When WAl (space group P4/mmm) is calculated with HSE06 hybrid DFT, the lowest optical phonon frequency at Γ (imaginary shown as negative) is 190.9 cm^-1.

When Li₂CdGeBr₆ (space group #146) is calculated with DFT (PBEsol), the lowest optical phonon frequency at Γ (imaginary shown as negative) is 55.29 cm^-1, the average ε∞ is 4.968, the long-wavelength index of refraction (isotropic average) is 2.229 and the double refraction (ne − no) is 0.019.

We ran DFT-LDA on Sr₂TiGeO₆ (space group #225) and found that its lowest optical phonon frequency at Γ (imaginary shown as negative) is -32.92 cm^-1.

We ran DFT (PBEsol) on Ti₄Pt₃Cu (space group #47) and found that its lowest optical phonon frequency at Γ (imaginary shown as negative) is 55.96 cm^-1.

We ran PET-OMat-S (machine-learned potential) on KSnH (space group #11) and found that its lowest optical phonon frequency at Γ (imaginary shown as negative) is 66.96 cm^-1.

When BeMg₂ZnSeTe₃ (space group #38) is calculated with DFT (PBEsol), the lowest optical phonon frequency at Γ (imaginary shown as negative) is 44.46 cm^-1.

We ran DFT (PBEsol) on Ag₃BiS₄ (space group #121) and found that its lowest optical phonon frequency at Γ (imaginary shown as negative) is 42.17 cm^-1.

When YZrIr₂Al (space group #119) (+2.4% axial strain along [001] at fixed cross-section) is calculated with HSE06 hybrid DFT, the lowest optical phonon frequency at Γ (imaginary shown as negative) is 81.11 cm^-1.

We ran SevenNet-0 (machine-learned potential) on CsCl-type RhIn (space group Pm-3m) (-2% biaxial strain in the (001) plane) and found that its lowest optical phonon frequency at Γ (imaginary shown as negative) is 148.4 cm^-1.

When Cd2YSi2 (space group I4/mmm) is calculated with DFT (PBEsol), the lowest optical phonon frequency at Γ (imaginary shown as negative) is 75.31 cm^-1.

We ran vdW-DF2 on GeSc2SeTe3 (space group R3m) and found that its lowest optical phonon frequency at Γ (imaginary shown as negative) is 15.71 cm^-1.

When B5N3PAs (space group Imm2) is calculated with HSE06 hybrid DFT, the lowest optical phonon frequency at Γ (imaginary shown as negative) is 184.2 cm^-1.